First-principles data

* C7H9BrClNO4 in P-1: r2SCAN+rVV10 pressure coefficient of the band gap dE_g/dP -54.4 meV/GPa, theoretical dE_g/d ln V 0.66 eV, theoretical hydrostatic deformation potential of the lowest direct gap (dE/d ln V) 0.48 eV, hydrostatic bulk modulus 12.1 GPa